At the r2SCAN level, tetragonal TlSr₂TaO₆ (space group I4/m, tetragonal) shows a total spin moment of 0.00 μB per formula unit.

According to r2SCAN, Mg3Zn2O5 (space group C2/m) has a net moment of 0.00 μB per formula unit.

At the r2SCAN+rVV10 level, KGe2SiP3 (space group Pmc21) shows a magnetic moment per formula unit of 0.00 μB.

At the PBEsol level, hexagonal BaBC₇ (space group P6̄m2, hexagonal) shows a magnetic moment per formula unit of 0.00 μB.

According to r2SCAN, tetragonal FePd₃Ni₄ (space group I4/mmm, tetragonal) (remark: another spin order may be lower) has a net moment of 7.25 μB per formula unit.

At the r2SCAN level, tetragonal ZrMn₂Ge₂ (space group I4/mmm, tetragonal) shows a net magnetic moment per formula unit of 4.93 μB.

At the r2SCAN+rVV10 level, NbBi4 (space group P4/mcc) shows a total magnetic moment of 0.00 μB/formula unit.

At the PBEsol level, monoclinic Fe₂Pt₂PdNi₂ (space group C2/m, monoclinic) shows a net magnetic moment of 8.07 μB/formula unit.

According to r2SCANh, triclinic Sr₈Pt₈Te₈SO₄₇ (space group P1, triclinic) has a magnetic moment of 0.00 μB/formula unit.

At the r2SCAN level, hexagonal KVBr₃ (space group P6₃/mmc, hexagonal) shows a total magnetic moment per formula unit of 0.00 μB.

According to r2SCAN+U, tetragonal BaYMn₂O₅ (space group P4/nmm, tetragonal) has a total spin moment of 0.00 μB/formula unit.

At the HSE06 level, trigonal CaBe₂N₂ (space group P3̄m1, trigonal) shows a magnetic moment of 0.00 μB per formula unit.

According to WC, monoclinic Sc₂FeAlO₆ (space group C2/m, monoclinic) (remark: doubtful; another spin order may be lower) has a net moment of 2.38 μB/formula unit.

According to r2SCAN+rVV10, Tl2Cd3Se4 (space group P-3m1) has a net magnetic moment of 0.00 μB per formula unit.

According to r2SCAN, monoclinic BaPt₂O₅ (space group C2/m, monoclinic) (remark: the magnetic order is undecided) has a magnetic moment of 0.25 μB/formula unit.

At the r2SCAN level, orthorhombic FeRuPtAu₅ (space group Pmm2, orthorhombic) (remark: another spin order may be lower) shows a total magnetic moment of 5.41 μB per formula unit.

According to PBEsol, tetragonal GdTi₂Ir₂ (space group I4/mmm, tetragonal) (remark: another spin order may be lower) has a net moment of 7.40 μB/formula unit.

According to r2SCAN+rVV10, orthorhombic GaO (space group Pbca, orthorhombic) has a net moment of 0.00 μB per formula unit.

At the r2SCAN level, rhombohedral GaRuO₃ (space group R32, rhombohedral) shows a total spin moment of 0.00 μB/formula unit.

According to r2SCAN+rVV10, RaBa2Cl6 (space group Immm) has a total magnetic moment of 0.00 μB per formula unit.

According to r2SCAN, orthorhombic RbIn₂CoF₁₀ (space group Pmma, orthorhombic) has a magnetic moment of 0.00 μB/formula unit.

According to PBEsol+SOC, tetragonal MnFe₂Ni (space group P4/mmm, tetragonal) (remark: doubtful) has a magnetic moment per formula unit of 2.80 μB.

At the PBE level, trigonal FeCoNi (space group P3m1, trigonal) (remark: another spin order may be lower) shows a total spin moment of 4.78 μB per formula unit.

At the r2SCAN level, rhombohedral LiCa₃OsO₆ (space group R3̄c, rhombohedral) shows a total magnetic moment per formula unit of 0.00 μB.